Computed values

compound & space group & case & method & outer atoms move out from slab middle (O) [Å] & outer atoms move out from slab middle (Li) [Å] \\
\hline
Li2ZnSiO4 & Pmn21 & (010) surface, ending in Li2O2 over ZnSiO & r2SCAN & -0.04 & -0.16 \\